| formula | symmetry | functional | remark | result |
|---|---|---|---|---|
| W4O4(PO4)5 | Cc | r²SCAN+U | - | 11 component of the elastic stiffness tensor in Voigt notation 68.6 GPa; 12 component of the elastic stiffness tensor in Voigt notation 39.3 GPa; 13 component of the elastic stiffness tensor in Voigt notation 27.8 GPa; 22 component of the elastic stiffness tensor in Voigt notation 126 GPa; 23 component of the elastic stiffness tensor in Voigt notation 48.0 GPa; 33 component of the elastic stiffness tensor in Voigt notation 98.8 GPa |
| C4H4MnN8O2 | P21/c | r²SCAN+rVV10 | - | 46 component of the elastic stiffness tensor in Voigt notation -4.8 GPa |
| Ni4Co3 | I4/mmm | r²SCAN | - | 11 component of the elastic stiffness tensor in Voigt notation 414 GPa; 12 component of the elastic stiffness tensor in Voigt notation 82.4 GPa; 13 component of the elastic stiffness tensor in Voigt notation 173 GPa; 33 component of the elastic stiffness tensor in Voigt notation 313 GPa; 44 component of the elastic stiffness tensor in Voigt notation 149 GPa; 66 component of the elastic stiffness tensor in Voigt notation 46.1 GPa |
| bismuth orthoborate | P21/c | r²SCAN | - | 44 component of the elastic stiffness tensor in Voigt notation 66.5 GPa; 55 component of the elastic stiffness tensor in Voigt notation 28.8 GPa; 66 component of the elastic stiffness tensor in Voigt notation 33.9 GPa; 15 component of the elastic stiffness tensor in Voigt notation -10.4 GPa; 25 component of the elastic stiffness tensor in Voigt notation -8.5 GPa; 35 component of the elastic stiffness tensor in Voigt notation -2.4 GPa |
| NiFe3Ti4 | Pmmm | r²SCAN | - | 44 component of the elastic stiffness tensor in Voigt notation 90.9 GPa; 55 component of the elastic stiffness tensor in Voigt notation 70.4 GPa; 66 component of the elastic stiffness tensor in Voigt notation 68.8 GPa |
| C10H6CdN10O6 | C2/c | r²SCAN+rVV10 | - | 46 component of the elastic stiffness tensor in Voigt notation -3.2 GPa |
| Al4GaAgS8 | P-42m | r²SCAN | - | 11 component of the elastic stiffness tensor in Voigt notation 73.6 GPa; 12 component of the elastic stiffness tensor in Voigt notation 46.9 GPa; 13 component of the elastic stiffness tensor in Voigt notation 28.4 GPa; 33 component of the elastic stiffness tensor in Voigt notation 54.9 GPa; 44 component of the elastic stiffness tensor in Voigt notation 19.3 GPa; 66 component of the elastic stiffness tensor in Voigt notation 51.5 GPa |
| Ba2MnSbO6 | I4/mmm | r²SCAN+U | - | 11 component of the elastic stiffness tensor in Voigt notation 307 GPa; 12 component of the elastic stiffness tensor in Voigt notation 77.5 GPa; 13 component of the elastic stiffness tensor in Voigt notation 84.5 GPa; 33 component of the elastic stiffness tensor in Voigt notation 157 GPa; 44 component of the elastic stiffness tensor in Voigt notation 92.6 GPa; 66 component of the elastic stiffness tensor in Voigt notation 92.3 GPa |
| Y4Co2Sn5 | C2/m | r²SCAN | - | 46 component of the elastic stiffness tensor in Voigt notation 4.8 GPa |
| ordered CaAs0.5P0.5 | P3m1 | r²SCAN+rVV10 | - | 11 component of the elastic stiffness tensor in Voigt notation 108 GPa; 12 component of the elastic stiffness tensor in Voigt notation 44.2 GPa; 13 component of the elastic stiffness tensor in Voigt notation 14.7 GPa; 33 component of the elastic stiffness tensor in Voigt notation 113 GPa; 44 component of the elastic stiffness tensor in Voigt notation 30.5 GPa; 14 component of the elastic stiffness tensor in Voigt notation -2.8 GPa |
| Ga5PtZr | P4/mmm | r²SCAN | - | 11 component of the elastic stiffness tensor in Voigt notation 176 GPa; 12 component of the elastic stiffness tensor in Voigt notation 68.3 GPa; 13 component of the elastic stiffness tensor in Voigt notation 87.1 GPa; 33 component of the elastic stiffness tensor in Voigt notation 191 GPa; 44 component of the elastic stiffness tensor in Voigt notation 32.8 GPa; 66 component of the elastic stiffness tensor in Voigt notation 32.4 GPa |
| Sn2BaF6 | C2/c | r²SCAN | - | 44 component of the elastic stiffness tensor in Voigt notation 10.6 GPa; 55 component of the elastic stiffness tensor in Voigt notation 16.0 GPa; 66 component of the elastic stiffness tensor in Voigt notation 17.2 GPa; 15 component of the elastic stiffness tensor in Voigt notation 5.8 GPa; 25 component of the elastic stiffness tensor in Voigt notation -5.8 GPa; 35 component of the elastic stiffness tensor in Voigt notation 9.9 GPa |
| BaAg8Zn4 | I4/mmm | r²SCAN | - | 11 component of the elastic stiffness tensor in Voigt notation 117 GPa; 12 component of the elastic stiffness tensor in Voigt notation 54.7 GPa; 13 component of the elastic stiffness tensor in Voigt notation 57.1 GPa; 33 component of the elastic stiffness tensor in Voigt notation 130 GPa; 44 component of the elastic stiffness tensor in Voigt notation 9.2 GPa; 66 component of the elastic stiffness tensor in Voigt notation 19.5 GPa |
| Sc4ON3 | Pm-3m | r²SCAN | - | 11 component of the elastic stiffness tensor in Voigt notation 430 GPa; 12 component of the elastic stiffness tensor in Voigt notation 102 GPa; 44 component of the elastic stiffness tensor in Voigt notation 164 GPa |
| IrSrO3 | C2/c | r²SCAN | elastically unstable | 44 component of the elastic stiffness tensor in Voigt notation -15.5 GPa; 55 component of the elastic stiffness tensor in Voigt notation 48.9 GPa; 66 component of the elastic stiffness tensor in Voigt notation 31.5 GPa; 15 component of the elastic stiffness tensor in Voigt notation 12.6 GPa; 25 component of the elastic stiffness tensor in Voigt notation 7.5 GPa; 35 component of the elastic stiffness tensor in Voigt notation 4.5 GPa |
| CuLa6Te5 | C2/m | r²SCAN+rVV10 | - | 46 component of the elastic stiffness tensor in Voigt notation 16.6 GPa |
| Pt4Pd4V | I4/mmm | r²SCAN | - | 11 component of the elastic stiffness tensor in Voigt notation 345 GPa; 12 component of the elastic stiffness tensor in Voigt notation 147 GPa; 13 component of the elastic stiffness tensor in Voigt notation 198 GPa; 33 component of the elastic stiffness tensor in Voigt notation 296 GPa; 44 component of the elastic stiffness tensor in Voigt notation 99.8 GPa; 66 component of the elastic stiffness tensor in Voigt notation 45.5 GPa |
| YSc2Sb | Cmcm | r²SCAN+rVV10 | - | 11 component of the elastic stiffness tensor in Voigt notation 96.3 GPa; 12 component of the elastic stiffness tensor in Voigt notation 41.5 GPa; 13 component of the elastic stiffness tensor in Voigt notation 52.4 GPa; 22 component of the elastic stiffness tensor in Voigt notation 121 GPa; 23 component of the elastic stiffness tensor in Voigt notation 43.8 GPa; 33 component of the elastic stiffness tensor in Voigt notation 116 GPa |
| C6H8N2O6 | P-1 | r²SCAN+rVV10 | - | 44 component of the elastic stiffness tensor in Voigt notation 6.0 GPa; 55 component of the elastic stiffness tensor in Voigt notation 21.9 GPa; 66 component of the elastic stiffness tensor in Voigt notation 14.8 GPa; 14 component of the elastic stiffness tensor in Voigt notation 4.9 GPa; 15 component of the elastic stiffness tensor in Voigt notation 29.8 GPa; 16 component of the elastic stiffness tensor in Voigt notation 4.5 GPa |
| NiRuSi | Pnma | r²SCAN | - | 11 component of the elastic stiffness tensor in Voigt notation 356 GPa; 12 component of the elastic stiffness tensor in Voigt notation 198 GPa; 13 component of the elastic stiffness tensor in Voigt notation 208 GPa; 22 component of the elastic stiffness tensor in Voigt notation 405 GPa; 23 component of the elastic stiffness tensor in Voigt notation 188 GPa; 33 component of the elastic stiffness tensor in Voigt notation 382 GPa |
| InSe3 | P1 | r²SCAN+rVV10 | - | 44 component of the elastic stiffness tensor in Voigt notation 6.6 GPa; 55 component of the elastic stiffness tensor in Voigt notation 6.6 GPa; 66 component of the elastic stiffness tensor in Voigt notation 1.4 GPa; 14 component of the elastic stiffness tensor in Voigt notation 0.3 GPa; 15 component of the elastic stiffness tensor in Voigt notation 2.1 GPa; 16 component of the elastic stiffness tensor in Voigt notation -0.2 GPa |
| GaSi23 | Pm-3n | r²SCAN | - | 11 component of the elastic stiffness tensor in Voigt notation 144 GPa; 12 component of the elastic stiffness tensor in Voigt notation 52.2 GPa; 44 component of the elastic stiffness tensor in Voigt notation 53.7 GPa |
| scandium chloride | R-3 | r²SCAN+rVV10 | - | 15 component of the elastic stiffness tensor in Voigt notation 1.0 GPa |
| Ba4NTe2 | I4/mmm | r²SCAN+rVV10 | - | 11 component of the elastic stiffness tensor in Voigt notation 65.6 GPa; 12 component of the elastic stiffness tensor in Voigt notation 12.6 GPa; 13 component of the elastic stiffness tensor in Voigt notation 21.5 GPa; 33 component of the elastic stiffness tensor in Voigt notation 73.8 GPa; 44 component of the elastic stiffness tensor in Voigt notation 5.4 GPa; 66 component of the elastic stiffness tensor in Voigt notation 16.5 GPa |
| GaPt4La2Si3 | P-4m2 | r²SCAN | - | 11 component of the elastic stiffness tensor in Voigt notation 226 GPa; 12 component of the elastic stiffness tensor in Voigt notation 86.9 GPa; 13 component of the elastic stiffness tensor in Voigt notation 124 GPa; 33 component of the elastic stiffness tensor in Voigt notation 218 GPa; 44 component of the elastic stiffness tensor in Voigt notation 69.6 GPa; 66 component of the elastic stiffness tensor in Voigt notation 19.5 GPa |
| Al2Co | Fd-3m | r²SCAN | - | 11 component of the elastic stiffness tensor in Voigt notation 283 GPa; 12 component of the elastic stiffness tensor in Voigt notation 74.4 GPa; 44 component of the elastic stiffness tensor in Voigt notation 71.5 GPa |
| Rb2SbCl3F2 | P-1 | r²SCAN+rVV10 | - | 44 component of the elastic stiffness tensor in Voigt notation 13.2 GPa; 55 component of the elastic stiffness tensor in Voigt notation 12.0 GPa; 66 component of the elastic stiffness tensor in Voigt notation 8.1 GPa; 14 component of the elastic stiffness tensor in Voigt notation -0.5 GPa; 15 component of the elastic stiffness tensor in Voigt notation 1.1 GPa; 16 component of the elastic stiffness tensor in Voigt notation 1.2 GPa |
| In3Na7Se8 | P-1 | r²SCAN+rVV10 | - | 11 component of the elastic stiffness tensor in Voigt notation 30.5 GPa; 12 component of the elastic stiffness tensor in Voigt notation 17.9 GPa; 13 component of the elastic stiffness tensor in Voigt notation 20.1 GPa; 22 component of the elastic stiffness tensor in Voigt notation 48.6 GPa; 23 component of the elastic stiffness tensor in Voigt notation 21.2 GPa; 33 component of the elastic stiffness tensor in Voigt notation 51.6 GPa |
| Pd4AgSe8 | F-43m | r²SCAN | - | 11 component of the elastic stiffness tensor in Voigt notation 66.9 GPa; 12 component of the elastic stiffness tensor in Voigt notation 50.4 GPa; 44 component of the elastic stiffness tensor in Voigt notation 23.1 GPa |
| Sn3ZnLa3 | C2/m | r²SCAN | - | 46 component of the elastic stiffness tensor in Voigt notation -0.5 GPa |
| RhZr6P2 | P-62m | r²SCAN | - | 11 component of the elastic stiffness tensor in Voigt notation 219 GPa; 12 component of the elastic stiffness tensor in Voigt notation 84.4 GPa; 13 component of the elastic stiffness tensor in Voigt notation 107 GPa; 33 component of the elastic stiffness tensor in Voigt notation 194 GPa; 44 component of the elastic stiffness tensor in Voigt notation 79.8 GPa |
| Cu3TeS | P21/m | r²SCAN+rVV10 | - | 11 component of the elastic stiffness tensor in Voigt notation 62.4 GPa; 12 component of the elastic stiffness tensor in Voigt notation 51.6 GPa; 13 component of the elastic stiffness tensor in Voigt notation 42.1 GPa; 22 component of the elastic stiffness tensor in Voigt notation 128 GPa; 23 component of the elastic stiffness tensor in Voigt notation 39.0 GPa; 33 component of the elastic stiffness tensor in Voigt notation 65.7 GPa |